Calculated properties

Task: estimate the r2SCAN result for a solid solution of 20 mol% MoS$_{2}$ in WS$_{2}$, Nb-doped at a level of 10^20.6 cm⁻³, after growth at 1000 °C with anion share 0.3 (remark: in holes, at the solubility limit).
Answer: log10 of the doping limit per cm³ 20.48

Task: estimate the r2SCAN result for GaAs, doped with 10^18.5 cm⁻³ Zn, grown at 520 °C with anion share 1 (remark: in holes, at the solubility limit).
Answer: log10 of the doping limit per cm³ 19.70